r2SCAN meta-GGA predicts that rhombohedral CsLu3As2Se2 (space group No. 166) has a unit cell volume (hexagonal axes) of 644.6 Å³, a number of atoms in the cell of 24 and a volume per atom of 26.86 Å³.
MACE-MPA-0 (machine-learned potential) gives tetragonal Eu2SeS (space group No. 123) a volume of the conventional unit cell of 107.9 Å³, a number of formula units Z of 1 and a volume per atom of 26.98 Å³.
r2SCAN meta-GGA predicts that orthorhombic MnPt (space group No. 51) has a cell volume (4 atoms) of 59.27 Å³ and a volume per atom of 14.82 Å³.
r2SCAN meta-GGA predicts that Li3Mn6As5 (space group Imm2) has a unit cell volume of 543.5 Å³ and a number of formula units Z of 2.